Within PET-OMAD-S (machine-learned potential), Sr2TiNbO6 [I4/m, No. 87] is found to have an elastic constant C44 of 77.54 GPa, a Poisson's ratio (Hill) of 0.275, a polycrystalline P-wave velocity of 7.267 km/s, an aggregate shear-wave velocity VS of 4.051 km/s and a θD^el of 581.1 K.
Within DFT-r2SCAN, Li3Mg2SbO6 [C2/m, No. 12] is found to have an E_f of -2.4 eV atom⁻¹.
Within DFT-r2SCAN, CaLaCu2O5 [P4/mmm, No. 123] is found to have an electronic DOS at the Fermi energy of 0.070 per eV per atom.
rhombohedral barium bismuthate [R-3, No. 148] was studied in DFT-r2SCAN, where its ⟨V_Bader⟩(Ba) equals 24.0 Å^3, its ⟨V_Bader⟩(Bi) equals 14.5 Å^3 and its ⟨V_Bader⟩(O) equals 14.8 Å^3.
HfAuGa [P-62m, No. 189] (on the lattice of HfRhGa) was studied in DFT-PBEsol, where its density of states N(E) averaged over approximately EF ± 0.2 eV equals 0.548 states/eV per atom, its polycrystalline shear modulus in the Voigt-Reuss-Hill approximation equals 55.11 GPa, its Hill-averaged Young's modulus equals 152.1 GPa, its elastic constant C11 equals 303.5 GPa, its elastic constant C12 equals 182.8 GPa and its elastic constant C13 equals 194.7 GPa.
BaRuIrO6 [P312] was studied in DFT-r2SCAN, where its average electron effective mass equals 2.20 m_0.
Within r2SCAN+rVV10, Cs2Ag2BaI6 [C2/m, No. 12] is found to have a principal component of the electric field gradient at the cesium site of -1.39 ×10²¹ V/m², an asymmetry parameter η of the Cs EFG tensor of 0.36, a magnitude of e²qQ/h at the Cs site of 0.116 MHz, a highest ν_NQR(Cs) of 0.024 MHz, a principal component of the electric field gradient at the silver site of 12.8 ×10²¹ V/m² and an asymmetry parameter η of the Ag EFG tensor of 0.29.
Within r2SCAN with HSE06 band edges, zinc oxide (0001) contacted by tungsten carbide (remark: this method failed its lab check) is found to have a Schottky barrier height for electrons of -0.82 eV and a Schottky barrier height for holes of 3.32 eV.
SrPdPt2O6 [Cmmm, No. 65] (at 600 K) was studied in DFT-r2SCAN, where its Λ_median of heat-carrying phonons equals 67 nm, its κ-weighted median phonon speed equals 2.8 km/s and its median phonon lifetime (heat-carrying modes) equals 19 ps.
Within DFT-r2SCAN, SrNbO3 [Cmcm, No. 63] is found to have a compression modulus of 164 GPa.
Within DFT-r2SCAN, LaGa [Pm-3m] is found to have a CIELAB lightness of 84, a CIELAB a* of -5, a CIELAB b* of 1 and a C*ab of 5.
cubic pyrochlore yttrium pyrogermanate was studied in r2SCAN, of the electrons alone, at long wavelengths, where its linear birefringence equals 0.000 and its n equals 2.020. Experimentally, Y2Ge2O7 (P41212) has a refractive index of 1.84.
Within r2SCAN+U+rVV10, CsPb2MnBr8 [P-1] is found to have a Cs 5p orbital occupancy per atom of 6.0, a Cs 5p-band center vs. EF (occupied states) of -7.16 eV, a Pb 6s orbital occupancy per atom of 2.0, a Pb 6s-band center vs. EF (occupied states) of -6.84 eV, a Pb 6p orbital occupancy per atom of 1.4 and a Mn 3d orbital occupancy per atom of 5.2.
TlTi2Cl6 [C2/m] was studied in r2SCAN+U+rVV10, where its Tl 6s orbital occupancy per atom equals 2.0, its occupied Tl 6s band centre relative to the VBM equals -4.82 eV, its Tl 6p orbital occupancy per atom equals 0.7, its Ti 3d orbital occupancy per atom equals 2.5, its occupied Ti 3d band centre relative to the VBM equals -2.42 eV and its Cl 3p orbital occupancy per atom equals 5.5.
Ta2FeCo3 [R-3m] was studied in DFT-r2SCAN, where its E_f equals -0.1 eV atom⁻¹.
Within DFT-r2SCAN, Y3Mg3Rh2Au [P-62m, No. 189] is found to have an absorption cross section per unit volume of a small sphere in water from 400 to 700 nm of 18 μm²/μm³ and an absorption cross section per unit volume of a small sphere in water from 700 to 1350 nm of 5.2 μm²/μm³.